When C$_{3}$V$_{2}$Zr$_{2}$ (No. 12) is calculated with r2SCAN, harmonic, at constant volume, the isochoric heat capacity at 298 K from r2SCAN harmonic lattice dynamics is 127.4 J/(mol K).
When CHf$_{3}$Si (No. 63) (element: C) is calculated with r2SCAN, harmonic, at constant volume, the isochoric heat capacity at 298 K from r2SCAN harmonic lattice dynamics is 107.5 J/(mol K).
We ran r2SCAN+rVV10, harmonic, at constant volume on half-Heusler PtSbSc (No. 216) and found that its isochoric heat capacity at 298 K from r2SCAN harmonic lattice dynamics is 70.5 J/(mol K).
When LaInS3 (Pnma) (element: In) is calculated with r2SCAN+rVV10, harmonic, at constant volume, the isochoric heat capacity at 298 K from r2SCAN harmonic lattice dynamics is 116.0 J/(mol K).
We ran r2SCAN, harmonic, at constant volume on BaLi$_{10}$Mg$_{2}$ (No. 69) and found that its isochoric heat capacity at 298 K from r2SCAN harmonic lattice dynamics is 299 J/(mol K).
When Cu$_{3}$Sn (No. 194) is calculated with r2SCAN, harmonic, at constant volume, the isochoric heat capacity at 298 K from r2SCAN harmonic lattice dynamics is 96.0 J/(mol K). Experimentally, Cu3Sn (phase not stated) has a heat capacity of 101 J/(mol K) (298 K).
When MnSnTe$_{4}$Tl$_{2}$ (No. 121) is calculated with r2SCAN+rVV10, harmonic, at constant volume, the isochoric heat capacity at 298 K from r2SCAN harmonic lattice dynamics is 195.2 J/(mol K).
We ran r2SCAN+rVV10, harmonic, at constant volume on BiSe$_{4}$Te (No. 10) and found that its isochoric heat capacity at 298 K from r2SCAN harmonic lattice dynamics is 145.8 J/(mol K).
We ran r2SCAN, harmonic, at constant volume on Ag$_{2}$O$_{4}$PtZn (No. 162) and found that its isochoric heat capacity at 298 K from r2SCAN harmonic lattice dynamics is 159.2 J/(mol K).
We ran r2SCAN, harmonic, at constant volume on BCd$_{2}$Fe$_{3}$ (No. 213) and found that its isochoric heat capacity at 298 K from r2SCAN harmonic lattice dynamics is 135.6 J/(mol K).
We ran r2SCAN+rVV10, harmonic, at constant volume on Bi$_{2}$MnTe$_{4}$ (No. 166) and found that its isochoric heat capacity at 298 K from r2SCAN harmonic lattice dynamics is 171.5 J/(mol K).
We ran r2SCAN, harmonic, at constant volume on As$_{4}$Fe$_{3}$Ni (No. 6) and found that its isochoric heat capacity at 298 K from r2SCAN harmonic lattice dynamics is 185.6 J/(mol K).
When CaMgMo$_{2}$N$_{4}$ (No. 164) is calculated with r2SCAN, harmonic, at constant volume, the isochoric heat capacity at 298 K from r2SCAN harmonic lattice dynamics is 138.4 J/(mol K).
We ran r2SCAN, harmonic, at constant volume on MoGaGe (P3212) (at: A) and found that its isochoric heat capacity at 298 K from r2SCAN harmonic lattice dynamics is 69.9 J/(mol K).
When BeCCo$_{2}$Mo$_{3}$ (No. 227) is calculated with r2SCAN, harmonic, at constant volume, the isochoric heat capacity at 298 K from r2SCAN harmonic lattice dynamics is 144.2 J/(mol K).
We ran r2SCAN, harmonic, at constant volume on O$_{12}$UY$_{6}$ (No. 148) and found that its isochoric heat capacity at 298 K from r2SCAN harmonic lattice dynamics is 380 J/(mol K).